Q: What does r2SCAN+rVV10 give for NiSc7Br12 in R-3, #148 (remark: the magnetic order is undecided)?
A: The total spin moment per formula unit is 1.0 μB.

Q: What does PBE give for La2CI2 in P-3m1?
A: The total spin moment per formula unit is 0.00 μB.

Task: estimate the r2SCAN result for LiMgAlO3 in C2/m, #12.
Answer: total spin moment per formula unit 0.00 μB

Task: estimate the PBE result for manganese mononitride in P6_3mc, #186 (remark: other calculations of this phase find no net moment).
Answer: total spin moment per formula unit 1.41 μB

Task: estimate the r2SCAN+rVV10 result for AgBi24Sb7Se48 in Cm, #8.
Answer: total spin moment per formula unit 0.00 μB

Q: What does r2SCAN give for Sc5O4N in R-3m, #166?
A: The total spin moment per formula unit is 0.00 μB.